Crystal & Space group & Method & Result \\
\hline
V3NiPt & Cmcm & DFT (PBEsol) & cell volume (20 atoms) 255.0 Å³ \\
Fe4Pd6ZnAg intermetallic & I4/mmm, #139 & SevenNet-0 (machine-learned potential) & cell volume (Z = 2) 348.9 Å³ \\
NdFe4Al8 intermetallic & I4/mmm, #139 & r2SCAN meta-GGA & cell volume (26 atoms) 388.7 Å³; volume per atom 14.95 Å³ \\
strontium gallium germanide (SrGa4Ge3) & P4/mmm, #123 & HSE06 hybrid DFT & cell volume (8 atoms) 175.9 Å³ \\
indium aluminum nitride (In2AlN3) & Pm, #6 & DFT (PBEsol) & cell volume 163.7 Å³; number of atoms in the cell 12; volume per atom 13.64 Å³ \\
barium gold phosphide (BaAuP) & P6_3/mmc, #194 & r²SCAN+rVV10 & cell volume 152.1 Å³; number of formula units Z 2 \\
Zr2PdAl3 & R-3m & r²SCAN+D3(BJ)-ATM & cell volume (hexagonal axes) 309.0 Å³; number of formula units Z 3 \\
pseudocubic Si3P4 & P-43m & r2SCAN meta-GGA & cell volume (Z = 1) 130.8 Å³ \\